Simulation summary

Crystal & Space group & Functional & Real dielectric function ε_1(633 nm) & Dielectric loss factor ε″ at 633 nm wavelength \\
\hline
BaPtAsO₆ & #149 & r2SCAN & 3.7 & 2.4 \\